{"compound": "Ba₂Cu₄GeSb₃", "space_group": "C222, #21", "system": "arsenic-for-antimony substitution (As_Sb) (4-fold site), substituted fraction x = 1/9", "method": "r²SCAN+SOC", "remark": "doubtful: it includes the strain energy of another functional's geometry", "substitution energy E_sub [eV]": -0.11}
{"compound": "tetragonal YSi₂(103) on Te₂O₅(100)", "method": "r²SCAN+rVV10 with HSE06 band edges", "remark": "this method failed a lab check: a barrier's change between two metals on one substrate", "φ_Bn [eV]": 0.20, "φ_Bp [eV]": 3.13}
{"compound": "La₂AuGa₂", "space_group": "C2/m, #12", "method": "DFT (r2SCAN)", "electronic DOS at the Fermi energy [per eV per atom]": 0.69}
{"compound": "Cu₂SnSiAs₄", "space_group": "I4̄, #82", "method": "DFT (r2SCAN)", "main component V_zz of the EFG tensor at Sn [×10²¹ V/m²]": -1.43, "EFG asymmetry (Sn)": 0.00, "main component V_zz of the EFG tensor at Si [×10²¹ V/m²]": 0.31, "EFG asymmetry (Si)": 0.00, "main component V_zz of the EFG tensor at As [×10²¹ V/m²]": -11.1, "EFG asymmetry (As)": 0.91}
{"compound": "KNiRhBr₆", "space_group": "P312, #149", "method": "hybrid DFT (HSE06)", "maximum magnitude of the atomic-sphere moment μ(Ni) [μ_B]": 1.65}
{"compound": "tetragonal Ba₂YCu₃O₆", "method": "DFT (r2SCAN)", "formation energy per atom [eV atom⁻¹]": -2.13}
{"compound": "Ti₃Ni₂Si₃", "space_group": "Cmcm, #63", "method": "DFT (r2SCAN)", "elastic shear modulus [GPa]": 92.2, "elastic modulus (E) [GPa]": 236, "transverse contraction ratio": 0.28, "ρ [g/cm³]": 5.29, "incompressibility K [GPa]": 176, "universal anisotropy factor A_U": 0.53}
{"compound": "CaAgGe", "space_group": "Pnma, #62", "method": "DFT (r2SCAN)", "single-crystal elastic constant C11 [GPa]": 92.2, "single-crystal elastic constant C12 [GPa]": 28.2, "single-crystal elastic constant C13 [GPa]": 34.9, "single-crystal elastic constant C22 [GPa]": 135, "single-crystal elastic constant C23 [GPa]": 53.0, "single-crystal elastic constant C33 [GPa]": 121}
{"compound": "rock-salt NbC", "space_group": "Fm3̄m, #225", "method": "PBE0", "formation energy per atom [eV atom⁻¹]": -0.66, "measured": "formation enthalpy = -33.2 kcal/mol (298 K)"}
{"compound": "Ca₆IrZn₂", "space_group": "P2₁/c, #14", "system": "193Ir Mössbauer spectroscopy", "method": "DFT (r2SCAN)", "iridium isomer shift referenced to metallic iridium [mm/s]": 3.20}
{"compound": "Ag₈Sb₅As₃S₁₆", "space_group": "P1, #1", "method": "r²SCAN shifted to the HSE06 gap", "long-wavelength limit of the optical refractive index n_∞": 3.07, "ε_∞": 9.43, "n(589 nm)": 3.62, "long-wavelength Δn": 0.255, "589 nm birefringence": 0.371, "energy at which direct absorption first reaches 1 per micrometre [eV]": 1.92}
{"compound": "La₂Al₂I", "space_group": "P6₃/mmc, #194", "method": "r²SCAN+rVV10", "ratio of absorption cross-section to particle volume for a small sphere suspended in water at wavelengths of 400 to 700 nm [μm²/μm³]": 22, "ratio of absorption cross-section to particle volume for a small sphere suspended in water at wavelengths of 700 to 1350 nm [μm²/μm³]": 6.1}
{"compound": "ScPt₂", "space_group": "C2/m, #12", "method": "DFT (r2SCAN)", "electronic DOS at the Fermi energy [per eV per atom]": 0.43}
{"compound": "CuAl3", "space_group": "Pnma", "method": "DFT (r2SCAN)", "remark": "metallic, and in good metals electrons carry most of the heat", "Pugh's ratio B/G": 2.12, "longitudinal elastic wave velocity (v_l) [km s⁻¹]": 6.50, "transverse sound velocity [km s⁻¹]": 3.50, "average elastic wave velocity v_m [km s⁻¹]": 3.91, "Debye temperature T_D [K]": 470, "theoretical minimum κ_L [W/mK]": 1.2}
{"compound": "C₁₂H₁₂Br₂Cl₂CuN₂", "space_group": "P1̄, #2", "method": "r²SCAN+rVV10", "computed VBM–CBM gap [eV]": 1.28}
{"compound": "AuPbAs", "space_group": "P3m1, #156", "method": "DFT (PBEsol)", "wavenumber of the lowest-lying optical phonon at the Brillouin zone centre (negative if imaginary) [cm⁻¹]": 46.08}